We ran a calculation of effective masses (r²SCAN on HSE06's structure, without spin-orbit coupling) on cubic Rb$_2$GeF$_6$ and found that its absolute CBM offset between spin channels is 0.00 eV, its CB to CB+1 separation ΔE at the CBM k-point is 3.45 eV, its smallest energy separation to the next band among states near the valence band maximum is 0.00 eV, its smallest principal effective mass of holes is 19.78 mₑ, its m$_h$* along the heaviest direction is 19.78 mₑ and its splitting between the spin-up and spin-down valence band maxima is 0.00 eV.